{"compound": "monoclinic CI3F3Ge", "space_group": "C2/m, no. 12", "method": "HSE06+D3", "mean distance from the I site to its first shell of neighbours [Å]": 2.491}